Computed values

Crystal, Symmetry, Theory, Largest Hf–ligand distance in the first coordination shell [angstrom]
orthorhombic Hf3InP, Cmcm, DFT (r2SCAN), 2.503